With r²SCAN+rVV10, we obtain for the (110) surface of PaTe (protactinium telluride) (Pm3̄m) a work function φ of 3.0 eV.

With DFT (PBE), we obtain for the (112̄0) surface of molybdenum phosphide (MoP) (P6̄m2) (11.2-Å-thick slab) a work function φ of 4.7 eV.

With DFT (PBEsol), we obtain for the (100) surface of CeFeSi (cerium iron silicide) (P4/nmm) (10.0-Å-thick slab) a work function φ of 3.2 eV.

With DFT (PBE), we obtain for a 2D sheet of VSn₂S₆ (vanadium tin sulfide) (strained +1% along both in-plane axes) (remark: doubtful) a work function φ of 5.9 eV.

With r²SCAN+rVV10, we obtain for cubic antiperovskite La₃AlN (111) a work function φ of 3.2 eV.

With r2SCAN meta-GGA, we obtain for the (111) surface of Hf-Nb-Os compound HfNbOs₂ (Fm3̄m) a work function φ of 3.5 eV.